Calculated properties

* amorphous zirconium aluminum oxide (Al/(Zr+Al) = 0.39): r2SCAN+rVV10 (remark: a learned potential made the glass; this method failed its lab check; its conductivities tend to be low) κ_AF(100 K) 0.475 W/(m K), κ_AF(150 K) 0.708 W/(m K), κ_AF(200 K) 0.880 W/(m K), κ_AF(250 K) 1.00 W/(m K), κ_AF(400 K) 1.20 W/(m K), κ_AF(500 K) 1.27 W/(m K)
* TiUO5 in C2/c, #15: r2SCAN shifted to the HSE06 gap + SOC n(589 nm) for E ⊥ bc 2.36, RI at 589 nm (along b) 2.45, index of refraction for c-polarized light (589 nm) 2.51
* Sr2HgO2Br2 in C2/m: r²SCAN O quadrupolar coupling constant C_Q (absolute value) 7.74 MHz, max. NQR freq. (O) 2.32 MHz, V_zz(Br) -1.50 ×10²¹ V/m², EFG asymmetry (Br) 0.68, Br quadrupolar coupling constant C_Q (absolute value) 11.2 MHz, max. NQR freq. (Br) 6.03 MHz
* Ba3P14 in P2_1/c, #14, holes: r2SCAN + SOC absolute Seebeck coefficient S(T = 900 K) at doping level N = 1e+18 cm⁻³ 760 μV/K, absolute Seebeck coefficient S(T = 900 K) at doping level N = 1e+19 cm⁻³ 562 μV/K, absolute Seebeck coefficient S(T = 900 K) at doping level N = 1e+20 cm⁻³ 364 μV/K, absolute Seebeck coefficient S(T = 900 K) at doping level N = 1e+21 cm⁻³ 171 μV/K
* BaLa2Zn3 in P4/mmm: r²SCAN C11 62.0 GPa, C12 27.6 GPa, C13 26.8 GPa, C33 63.5 GPa, C44 26.2 GPa, C66 29.6 GPa
* SnRh6La12 in Im-3, #204: r²SCAN unscreened free-carrier plasma energy ħω_p 2.08 eV, lowest plasmon energy ħω_pl 10.77 eV, quasi-static Q_LSPR (−ε_1/ε_2) at 633 nm 0.17, solar absorptivity of the opaque material 42 %, fraction of daylight transmitted by a 10-nm-thick film 28 %, mean interband ε″ (800–2500 nm) 41
* Tl3LaBr6 in P21/c: r2SCAN+rVV10 heat of formation -1.46 eV per atom
* L12 Rh3Ta, under +2.25% shear between [110] and [001]: r²SCAN lowest zone-center optical phonon frequency (negative if imaginary) 116.9 1/cm
* YNi2As2 in P4/nmm: r²SCAN ε_2^inter(0.5 eV) 66, ε_2^inter(0.75 eV) 53, ε_2^inter(1 eV) 35, ε_2^inter(1.25 eV) 20, ε_2^inter(1.5 eV) 16, ε_2^inter(2 eV) 16
* Mg2TeSe in I-42d, #122: r2SCAN+rVV10 c_v at 298 K 0.363 J/(g K)
* La8Ge3PTe4 in R-3m, #166: r2SCAN+rVV10 shear modulus μ 35.9 GPa, E-modulus 90.0 GPa, Poisson's ratio 0.25, ρ_calc 6.06 g/cm^3, bulk modulus 60.8 GPa, universal anisotropic index 1.2
* RbAuCl4 in C2/c: HSE06 high-frequency dielectric constant ε_∞ 3.21, refraction index 1.79, linear birefringence 0.136, sub-bandgap reflectance 0.080, electronic polarizability α_e 17.1 Å³ per formula unit [experimental value: refractive index = 1.758 (at 589 nm, middle principal value)]
* CsNaSn2Cl6 in R3: AM05 calculated smallest direct gap 3.121 eV
* PbSb2O6 in P-31m, electrons: HSE06 + SOC absolute Seebeck coefficient S(T = 300 K) at doping level N = 1e+18 cm⁻³ -378 μV/K, absolute Seebeck coefficient S(T = 300 K) at doping level N = 1e+19 cm⁻³ -190 μV/K, absolute Seebeck coefficient S(T = 300 K) at doping level N = 1e+20 cm⁻³ -58 μV/K
* Na3PdCr2Se6 in C2/m: r²SCAN Pd–Se nearest-neighbor distance 2.54 Å, Cr–Se nearest-neighbor distance 2.55 Å, Na–Se nearest-neighbor distance 2.96 Å
* ScCsH2As2O8 in P-1, #2: r²SCAN ratio of bulk to shear moduli (K/G) 1.97, longitudinal sound velocity 4.44 km s⁻¹, transverse elastic wave velocity v_t 2.44 km s⁻¹, mean sound velocity v_m 2.72 km s⁻¹, T_D 335 K, κ_L,min 0.89 W/(m K)
* EuCa3O4 in P4/mmm, #123: PBEsol energy to promote an f electron to empty band states (Hubbard-I limit) 0.8 eV
* Pt3Ga5 in P63/mmc: r²SCAN net magnetization 0.00 μB/atom
* VUCsO6 in P2_1/c, #14: r²SCAN ratio of bulk to shear moduli (K/G) 1.87, longitudinal sound velocity 3.55 km s⁻¹, transverse elastic wave velocity v_t 1.98 km s⁻¹, mean sound velocity v_m 2.21 km s⁻¹, T_D 252 K, κ_L,min 0.62 W/(m K)
* Zn3Pd4Zr in R-3m, #166: r²SCAN wavelength at the reflectance minimum 580 nm, reflectance at the dip 46 %
* Sr2GeN2 in P42/mbc: r²SCAN B_0 69 GPa
* Al4CaS7 in Pmn2_1, #31: r²SCAN C44 12.8 GPa, C55 15.1 GPa, C66 17.3 GPa
* UTe4Br5 in P-1, (011) surface, ending in Br over U, from the bulk band edges: r2SCAN+rVV10 E_vac − E_CBM 5.20 eV
* RhRuMoW in P4/mmm, #123, 2/2 superlattice: PET-OMat-S (machine-learned potential) B_0 270 GPa